Simulation summary

Q: What does DFT-PBEsol give for zinc gallate spinel (element: Ga)?
A: The mean shielding of ⁷¹Ga is 1608 ppm and the spread of ⁷¹Ga's shielding between its sites is 0 ppm.